Computed values

Q: What does phonons alone in r²SCAN, at 300 K give for La5AsTe4 (Immm, orthorhombic)?
A: The r2SCAN electron mean free path at 300 K is 6.1 nm.